Simulation summary

Calculations on the GaN–Al0.9375In0.0625N heterointerface, pseudomorphic on AlN(0001) with HSE06+SOC (remark: this method failed a lab check: barrier for holes) yield a valence-band edge of the first layer above that of the second layer of 0.692 eV.

With r²SCAN, we obtain for TmCo2Ge2 (I4/mmm) a Ge 4p orbital occupancy per atom of 3.1 and a mean energy of the filled germanium 4p states measured from the Fermi level of -3.89 eV.